DFT results

We ran DFT (LDA) on SnGe2SiO8 (Cmmm, No. 65) and found that its cell volume V is 228.9 Å³ and its number of formula units Z is 2. We ran r²SCAN+U on MnOF (P2_1/c, No. 14) and found that its conventional cell volume is 138.7 Å³ and its number of atoms in the cell is 12. We ran DFT-HSE06 on BaAlAuGa2 (Imm2, No. 44) and found that its cell volume V (Z = 2) is 226.6 Å³. We ran DFT-r2SCAN on GeSc2S4 (F222, No. 22) and found that its unit cell volume is 577.2 Å³ and its number of atoms in the cell is 28. We ran DFT-PBE on Pt2CuAl6 (I4/mmm, No. 139) and found that its unit cell volume is 307.5 Å³, its number of atoms in the cell is 18 and its volume per atom is 17.08 Å³. We ran DFT-PBE on GaAl2P3 (Imm2) and found that its conventional cell volume (12 atoms) is 250.4 Å³. When Sc2S (P63/mmc) is calculated with DFT-r2SCAN, the cell volume V is 125.9 Å³ and the number of formula units Z is 2. We ran DFT-HSE06 on Sr3Ga2O6 (I4/mmm, No. 139) and found that its volume of the unit cell is 298.7 Å³ and its number of formula units Z is 2. When Cs2BaAu4 (Immm, No. 71) is calculated with DFT-r2SCAN, the unit cell volume (Z = 2) is 484.8 Å³ and the volume per atom is 34.63 Å³. When NaTlTa2O7 (Imma) is calculated with r²SCAN+rVV10, the unit cell volume is 563.6 Å³ and the number of formula units Z is 4. We ran DFT-PBE on AlBN2 (R3m, No. 160) and found that its cell volume V (hexagonal axes) is 100.5 Å³, its number of atoms in the cell is 12 and its volume per atom is 8.377 Å³. We ran r²SCANh on Li7N2Cl (Cmmm) and found that its unit cell volume (Z = 2) is 251.4 Å³. We ran SevenNet-0 (machine-learned potential) on Zr3O (R-3c, No. 167) and found that its unit cell volume (hexagonal axes, 24 atoms) is 439.1 Å³. We ran SevenNet-0 (machine-learned potential) on barium yttrium niobate (Ba2YNbO6) (Fm-3m, No. 225) and found that its unit-cell volume is 628.5 Å³ and its number of formula units Z is 4. When MgBNi3 (Pm-3m, No. 221) is calculated with SevenNet-l3i5 (machine-learned potential), the unit-cell volume is 57.21 Å³ and the number of formula units Z is 1. When LuIr2 (Fd-3m) is calculated with PET-OMATPES (a learned potential that was trained on r²SCAN), at its own relaxed structure and not DFT's, the unit cell volume (Z = 8) is 416.6 Å³. We ran PBE+D3 on alpha-quartz SiO2 (P3221) and found that its cell volume V (Z = 3) is 113.1 Å³ and its volume per atom is 12.57 Å³. When RhSbSe (P213) is calculated with DFT-HSE06, the unit cell volume (12 atoms) is 236.0 Å³. We ran BEEF-vdW on potassium sulfhydrate (KHS) (P2_1/m, No. 11) and found that its cell volume (Z = 2) is 149.1 Å³. When platinum disulphide (PtS2) (P-3m1, No. 164) is calculated with r²SCAN+rVV10 (remark: doubtful: it relaxed to a cell whose proportions differ from the given one's by over 8%), the conventional cell volume (Z = 1) is 56.10 Å³. When CsKAuBi (Ama2, No. 40) is calculated with DFT-PBEsol, the cell volume V is 620.1 Å³, the number of formula units Z is 4 and the volume per atom is 38.76 Å³. When Sc3Ni2Zn (P4/mmm) is calculated with DFT-PBEsol, the cell volume V (Z = 1) is 96.66 Å³. We ran DFT-r2SCAN on Ca5Pt2 (C2/c, No. 15) and found that its unit cell volume is 813.1 Å³, its number of formula units Z is 4 and its volume per atom is 29.04 Å³. We ran HSE06+D3 on DySeF (P4/nmm, No. 129) and found that its cell volume (Z = 2) is 101.0 Å³.